Calculated properties

hexagonal Ta₃AlC₂(0001)/rhombohedral La₄Ti₃O₁₂(0001) interface / r2SCAN+rVV10 (remark: this method failed a lab check: work of separation) / work of separation: 2.24 J/m²
Ta₄VB₆ [Cmmm] / r2SCAN / net spin moment (with spin-orbit coupling): 0.08 μB per formula unit
Y₃IrPdAl₂Sn₂ [Amm2] / r2SCAN / field gradient Vzz (Al): -3.10 ×10²¹ V/m² / field gradient's asymmetry (Al): 0.40
Ag2RuO4 [Pnma] / r2SCAN / volume: 13.0 Å³/atom
Cu₄MnSe₄ [I-42m] / derived from the RPA on formation and cohesion (on r2SCAN's orbitals) / heat of formation per weight by the RPA: 0.449 kJ/g
Sr2HfO4 [Pbam], -1.5% biaxial strain in the (001) plane / N12-SX / theoretical smallest direct gap: 5.228 eV
Cu₂TiO₃(SeO₃) [P-1] / r2SCAN+rVV10 (remark: the magnetic order is undecided) / largest atomic moment: 0.69 μB / magnetisation: 0.20 T / lead of parallel spins over the best other order: 0.0 meV per magnetic atom
In4Ga5 [I4/mmm] / r2SCAN / interband ε2 (0.5 eV): 147 / interband ε2 (0.75 eV): 86 / interband ε2 (1 eV): 64 / interband ε2 (1.25 eV): 45 / interband ε2 (1.5 eV): 34 / interband ε2 (2 eV): 18